First-principles data

When Ga4Te2SeS [P3m1] is calculated with DFT (LDA), the cell volume is 205.6 Å³ and the number of formula units Z is 1.
We ran r2SCAN+U on RuNiAgO₄ [#10] and found that its cell volume V (Z = 1) is 95.83 Å³.
When WSbBr [#187] is calculated with rev-vdW-DF2, the unit cell volume (6 atoms) is 133.1 Å³ and the volume per atom is 22.19 Å³.
When C₁₀H₁₀MnN₈O₆ [#2] is calculated with r2SCAN+rVV10, the unit-cell volume is 339.5 Å³ and the number of formula units Z is 1.
When CoZnCsF₆ [#74] is calculated with r2SCAN+U, the volume of the unit cell is 554.0 Å³ and the number of formula units Z is 4.
We ran hybrid DFT (HSE06) on Pt2SeSO8 [Amm2] and found that its volume of the conventional unit cell (Z = 2) is 283.7 Å³.
When Bi₄Mg₂Sr₃ [#12] is calculated with r2SCAN+rVV10, the unit-cell volume (18 atoms) is 596.7 Å³.
We ran DFT (r2SCAN) on Sn₃MgBa₃ [#63] and found that its volume of the conventional unit cell (Z = 4) is 1049 Å³.
We ran DFT (PBEsol) on Pt2PdNi3 [P2/m] and found that its unit cell volume is 76.50 Å³ and its number of atoms in the cell is 6.
We ran DFT (PBEsol) on HfNbTi2C4 [Cm] and found that its volume of the conventional unit cell (16 atoms) is 172.5 Å³.
We ran SevenNet-l3i5 (machine-learned potential) on LuScN2 [P4/mmm] and found that its unit cell volume (4 atoms) is 50.12 Å³ and its volume per atom is 12.53 Å³.
We ran PBE+U on SnCoGd [#62] and found that its cell volume V is 247.2 Å³ and its number of formula units Z is 4.